Computed values

Formula; Space group; System; Functional; Remark; Result
wurtzite-derived N3PZn2; -; uniaxial strain ∥ [100]: -2.4%; GLLB-SC; -; directionally averaged hole effective mass (harmonic mean) 0.889 m_0
monoclinic LaRb2S4Sc; P2/m, monoclinic; -; r2SCAN+D3(BJ)-ATM; -; "wavenumber of the lowest-lying optical phonon at the Brillouin zone centre (negative if imaginary) 60.83 cm-1; ⟨ε_∞⟩ 4.742; isotropically averaged refractive index n(λ → ∞) 2.178"
rhombohedral Al28C35FNb14; R3, rhombohedral; non-spin-polarized; DFT-r2SCAN; -; formation energy per atom -0.3 eV atom⁻¹
orthorhombic As2Ca2Cd; Cmc2_1, orthorhombic; -; r2SCAN+rVV10; -; calculated E_g of the non-polar reference phase 0.54 eV
monoclinic Mo4STe9Ti; Cm, monoclinic; -; DFT (LDA); -; average DOS within approximately ±0.4 eV of the Fermi level 0.395 states/eV per atom
Sn2Nb2O7; C2/m; -; DFT-r2SCAN; -; "mean net atomic charge of Sn from Bader analysis 1.49 e; mean net atomic charge of Nb from Bader analysis 2.77 e; mean net atomic charge of O from Bader analysis -1.22 e"
cubic Ba2IrO6Zn; Fm-3m, cubic; -; DFT-r2SCAN; not the ground state; largest atomic spin magnetic moment 1.313 μ_B
rhombohedral GeNa2O6Te; R3, rhombohedral; -; DFT-r2SCAN; -; "density 4.75 g/cm^3; ΔE vs. competing phases -44 meV/atom; cohesive energy (E_coh) 4.22 eV atom⁻¹"
Pd2As; P-62m; -; DFT-r2SCAN; -; "real part of the dielectric function at 633 nm -6.3; optical dielectric constant (imaginary part, 633 nm) 21"
orthorhombic CsKSbTl; Amm2, orthorhombic; -; r2SCAN+rVV10; -; effective mass of electrons 0.67 m_0
trigonal K8Sb2Se; P3m1, trigonal; -; DFT-r2SCAN; -; magnetization M 0.0 Bohr magnetons per atom
rhombohedral O7Pa2Th; R-3m, rhombohedral; -; DFT-r2SCAN; -; "energy above the hull (EAH) 8 meV/atom; cohesive energy (E_coh) 7.80 eV atom⁻¹; density 9.62 g/cm^3; formation energy with SOC -3.960 eV atom⁻¹"